Simulation summary

C₃₂H₃₀Si₂ (space group P1̄); r2SCAN+SOC; SOC-corrected r2SCAN band gap 0.55 eV
CsLaHgS₃ (space group Cmcm); r2SCAN+SOC; SOC-corrected r2SCAN band gap 2.33 eV
C₆H₈N₂O₂S₂ (space group P2₁/c); r2SCAN+SOC; SOC-corrected r2SCAN band gap 3.17 eV
KTaS₅ (space group P2₁/c); r2SCAN+SOC; SOC-corrected r2SCAN band gap 1.78 eV